DFT results

DFT (r2SCAN) run on Ga2Se5 in C2/m finished: compression modulus = 15 GPa
DFT (r2SCAN) run on CaHfSiO₅ in C2/c finished: calculated E_g^dir (with SOC) = 5.58 eV
PET-OMAD-S (machine-learned potential) run on NaPS₂ in R3m finished: enthalpy of formation = -0.46 eV atom⁻¹
DFT (r2SCAN) run on Li₂Mg₄Ni₂Ag in Cm finished: volume = 16.0 Å^3/atom
DFT (r2SCAN) run on Na₂CaNbF₈ in I4̄m2 finished: electron density-of-states effective mass = 7.7 m₀, 300 K effective density of conduction-band states N_C = 5.4e+20 per cm³, energy distance to the next-lowest conduction band with the same spin orientation = 2.35 eV, opposite-spin CB edge relative to the overall CB minimum = 0.62 eV, effective hole mass = 27 m₀, DOS effective mass m*_DOS (holes) = 16 m₀
the study of a defect (r2SCAN, along one configuration coordinate) run on Li₃PaS₄ in P2/c, O_{S} defect finished: full width at half-maximum (FWHM) of the defect-related PL band at 300 K = 0.42 eV, Huang–Rhys parameter S of the defect center = 15.1
DFT (r2SCAN) run on Tb₂ZrSe₅ in Pnma finished: enthalpy of formation = -1.94 eV atom⁻¹
DFT (r2SCAN) run on Hf3ZrO8 in P1 finished: ⟨q_Bader⟩(Hf) = 2.74 e, ⟨q_Bader⟩(Zr) = 2.70 e, ⟨q_Bader⟩(O) = -1.36 e
DFT (r2SCAN) run on BaRhPdSb2 in P4/nmm finished: hyperbolic bandwidth = 0.15 eV, average interband contribution to Im(ε) in the 800–2500 nm range = 25
r2SCAN with HSE06 band edges run on brannerite-type cadmium metavanadate, Cdᵢ defect (remark: further charges may be stable) finished: E(+2/+1) - E_VBM = 2.47 eV, E_CBM - E(+2/+1) = 1.22 eV, E(+1/0) - E_VBM = 2.73 eV, donor ionization energy (+1/0) = 0.95 eV
PBEsol+D3(BJ) run on CsAuTeSe₂ in C2/c finished: calculated lowest direct bandgap = 0.874 eV
r2SCAN+rVV10 run on titanium disilicide (010) (Cmcm) on top of rhombohedral Sb₂TeSe₂(0001) finished: smallest cross-interface atomic separation = 2.60 Å